{"formula": "TaNbGe", "sg": "Pnma", "xc": "r2SCAN", "electrons per atom (filled shells, Ta 5d)": 4.1, "band centre from the Fermi level (filled shells, Ta 5d) [eV]": -2.58, "electrons per atom (filled shells, Nb 4d)": 4.3, "band centre from the Fermi level (filled shells, Nb 4d) [eV]": -2.48, "electrons per atom (filled shells, Ge 4s)": 1.2, "band centre from the Fermi level (filled shells, Ge 4s) [eV]": -9.98}
{"formula": "Sr9As4S15", "sg": "R3m", "xc": "r2SCAN and r2SCAN+rVV10", "highest polar longitudinal frequency [cm-1]": 372}
{"formula": "YCuSe2", "sg": "P2/m", "case": "Fe on the Cu site, defect formation energy minimized over growth conditions", "xc": "r2SCAN with HSE06 band edges", "formation energy with Fermi level in mid gap [eV]": 1.14}
{"formula": "Pt2Ga5", "sg": "C2/c", "xc": "r2SCAN", "states at the Fermi level per eV per atom of its element (Pt 5d)": 0.12, "states at the Fermi level per eV per atom of its element (Ga 4s)": 0.037, "states at the Fermi level per eV per atom of its element (Ga 4p)": 0.16}
{"formula": "Zr6Rh7Al16", "sg": "Fm-3m", "xc": "r2SCAN", "formation energy [eV per atom]": -0.90}
{"formula": "SrAlB3O7", "sg": "Cmme", "case": "holes", "xc": "HSE06 + spin-orbit coupling", "Seebeck coefficient at 300 K (doping 1e+18 per cm³) [μV/K]": 644, "Seebeck coefficient at 300 K (doping 1e+19 per cm³) [μV/K]": 447, "Seebeck coefficient at 300 K (doping 1e+20 per cm³) [μV/K]": 260, "Seebeck coefficient at 300 K (doping 1e+21 per cm³) [μV/K]": 122}
{"formula": "erlichmanite (OsS2)", "xc": "r2SCAN", "formation energy [eV per atom]": -0.50, "measured": "formation enthalpy -34.9 kcal/mol (298 K)"}
{"formula": "C15H12BrClN2O3", "sg": "Cc", "xc": "r2SCAN+rVV10 shifted to the HSE06 gap", "refractive index at 589 nm (at 16° from a)": 1.61, "refractive index at 589 nm (at 21° from c)": 2.02, "refractive index at 589 nm (along b)": 2.27}